Simulation summary

Compound & Space group & Case & Theory & Result \\
\hline
Y2GeTe4 & C2/m, no. 12 & - & r2SCAN+rVV10 & lattice contribution to the thermal conductivity at 300 K, maximized over direction (Boltzmann equation, r2SCAN functional) 1.00 W m⁻¹ K⁻¹ \\
Ca2Pt3O8 & R-3m, no. 166 & temperature: 300 & DFT-r2SCAN & lattice contribution to the thermal conductivity at 300 K, maximized over direction (Boltzmann equation, r2SCAN functional) 32.43 W m⁻¹ K⁻¹; average LTC at 300 K excluding isotope scattering, from r2SCAN Boltzmann transport calculations 27.27 W m⁻¹ K⁻¹; Γ_4ph/Γ_total of heat-carrying phonons at 300 K (r2SCAN, BTE) 3.0 %; phonon mean free path at which the normalized cumulative κ_L reaches 0.5 (BTE with r2SCAN, T = 300 K) 116.5 nm; κ_lat along the a axis at 300 K from the phonon Boltzmann equation in r2SCAN 32.43 W m⁻¹ K⁻¹; b-axis lattice thermal conductivity at 300 K from the Boltzmann transport equation with r2SCAN 32.43 W m⁻¹ K⁻¹ \\
Ag2CdGeTe4 & I-4, no. 82 & - & DFT-r2SCAN & lattice contribution to the thermal conductivity at 300 K, maximized over direction (Boltzmann equation, r2SCAN functional) 1.11 W m⁻¹ K⁻¹ \\
Hf3O3N2 & Cmcm & - & DFT-r2SCAN & lattice contribution to the thermal conductivity at 300 K, maximized over direction (Boltzmann equation, r2SCAN functional) 17.62 W m⁻¹ K⁻¹ \\
In3O3N & R3m, no. 160 & temperature: 300 & DFT-r2SCAN & lattice contribution to the thermal conductivity at 300 K, maximized over direction (Boltzmann equation, r2SCAN functional) 4.71 W m⁻¹ K⁻¹; average LTC at 300 K excluding isotope scattering, from r2SCAN Boltzmann transport calculations 4.49 W m⁻¹ K⁻¹; Γ_4ph/Γ_total of heat-carrying phonons at 300 K (r2SCAN, BTE) 21.3 %; phonon mean free path at which the normalized cumulative κ_L reaches 0.5 (BTE with r2SCAN, T = 300 K) 18.3 nm; κ_lat along the a axis at 300 K from the phonon Boltzmann equation in r2SCAN 4.71 W m⁻¹ K⁻¹; b-axis lattice thermal conductivity at 300 K from the Boltzmann transport equation with r2SCAN 4.71 W m⁻¹ K⁻¹ \\
CdAl2SiN4 & Cmc21 & - & r2SCAN+rVV10 & lattice contribution to the thermal conductivity at 300 K, maximized over direction (Boltzmann equation, r2SCAN functional) 64.70 W m⁻¹ K⁻¹ \\
minrecordite CaZn(CO3)2 & - & - & DFT-r2SCAN & lattice contribution to the thermal conductivity at 300 K, maximized over direction (Boltzmann equation, r2SCAN functional) 4.52 W m⁻¹ K⁻¹ \\
CaMg5O6 & C2/m & - & DFT-r2SCAN & lattice contribution to the thermal conductivity at 300 K, maximized over direction (Boltzmann equation, r2SCAN functional) 15.71 W m⁻¹ K⁻¹ \\
LiYSiO4 & P21/c, no. 14 & - & DFT-r2SCAN & lattice contribution to the thermal conductivity at 300 K, maximized over direction (Boltzmann equation, r2SCAN functional) 8.06 W m⁻¹ K⁻¹ \\
Ti2TaO2N3 & Cmcm, no. 63 & temperature: 300 & DFT-r2SCAN & lattice contribution to the thermal conductivity at 300 K, maximized over direction (Boltzmann equation, r2SCAN functional) 11.27 W m⁻¹ K⁻¹; average LTC at 300 K excluding isotope scattering, from r2SCAN Boltzmann transport calculations 10.20 W m⁻¹ K⁻¹; Γ_4ph/Γ_total of heat-carrying phonons at 300 K (r2SCAN, BTE) 5.6 %; phonon mean free path at which the normalized cumulative κ_L reaches 0.5 (BTE with r2SCAN, T = 300 K) 80.2 nm; κ_lat along the a axis at 300 K from the phonon Boltzmann equation in r2SCAN 10.78 W m⁻¹ K⁻¹; b-axis lattice thermal conductivity at 300 K from the Boltzmann transport equation with r2SCAN 8.49 W m⁻¹ K⁻¹ \\
In5Ga2N7 & P31 & temperature: 300 & DFT-r2SCAN & lattice contribution to the thermal conductivity at 300 K, maximized over direction (Boltzmann equation, r2SCAN functional) 39.11 W m⁻¹ K⁻¹; average LTC at 300 K excluding isotope scattering, from r2SCAN Boltzmann transport calculations 39.02 W m⁻¹ K⁻¹; Γ_4ph/Γ_total of heat-carrying phonons at 300 K (r2SCAN, BTE) 3.7 %; phonon mean free path at which the normalized cumulative κ_L reaches 0.5 (BTE with r2SCAN, T = 300 K) 392.6 nm; κ_lat along the a axis at 300 K from the phonon Boltzmann equation in r2SCAN 38.41 W m⁻¹ K⁻¹; b-axis lattice thermal conductivity at 300 K from the Boltzmann transport equation with r2SCAN 38.41 W m⁻¹ K⁻¹ \\